Simulation summary

* Mg3Zn5O8 (P3m1), temperature: 300: Boltzmann equation in PET-MAD, on a structure that the potential relaxed and DFT didn't wave-like tunneling fraction of κL at room temperature from the Boltzmann transport equation with a machine learning potential 1.00 %, Γ_4ph/Γ_total of heat-carrying modes (300 K, BTE, ML potential) 7.0 %, MFP below which phonons contribute 50% of κ_lat at room temperature (ML potential, BTE) 60.1 nm, lattice thermal conductivity along the a axis at room temperature from the Boltzmann transport equation with a machine learning interatomic potential 36.84 W/(m K), lattice thermal conductivity along the b axis at room temperature from the Boltzmann transport equation with a machine-learning potential 36.84 W/(m K), c-axis κ_lat at room temperature from Boltzmann transport with a machine-learned force field 15.68 W/(m K)